Simulation summary

[HSE06, as a correction to r²SCAN+rVV10] NiGeO4 in Pnma, (100) surface: surface ionization potential from the HSE06 hybrid functional = 9.35 eV, depth of the HSE06 conduction band edge below the vacuum level at the most stable surface = 7.05 eV
[HSE06, as a correction to r²SCAN+rVV10] BeCdTe2 in I-42d, no. 122, (110) surface: surface ionization potential from the HSE06 hybrid functional = 5.64 eV, depth of the HSE06 conduction band edge below the vacuum level at the most stable surface = 3.00 eV
[HSE06, as a correction to r²SCAN+rVV10] Ag2NiO2Se2Sr2 in I4/mmm, no. 139, (105) surface (remark: a learned potential puts a cut that couldn't be used 0.06 J/m² lower): surface ionization potential from the HSE06 hybrid functional = 4.97 eV, depth of the HSE06 conduction band edge below the vacuum level at the most stable surface = 3.21 eV
[HSE06, as a correction to r²SCAN+rVV10] tetradymite-type Sb2SeTe2, (0001) surface: surface ionization potential from the HSE06 hybrid functional = 4.49 eV, surface HSE06 electron affinity = 4.19 eV